## β-Al0.75In0.5Ga0.75O3/β-Ga1.75In0.25O3 heterojunction, coherently strained to (−201)-oriented β-Ga1.75In0.25O3
a dielectric-dependent hybrid with spin–orbit coupling results
CBO (second layer relative to the first layer): -0.314 eV
computed band gap of the first layer: 4.957 eV
computed band gap of the second layer: 4.757 eV

## Ni5Sb2 (C2/m), (100) surface, ending in half a plane of Ni over NiSb, NiSb, 2 Ni and 2 Ni
r²SCAN results
surface energy σ: 1.35 J m⁻²

## Mg5 S1 Se4 (No. 71), bromine at the selenium position (Br_Se), crystallographic position 4j, x/a = 0.5, y/b = 0, z/c = 0.3
HSE06 results
(+1/0) donor level above the valence band: 2.68 eV
donor ionization energy (+1/0): 0.01 eV

## Au1 Ir4 Te10 (No. 12), ISPIN = 1
r2SCAN+rVV10 results
enthalpy of formation: -0.30 eV atom⁻¹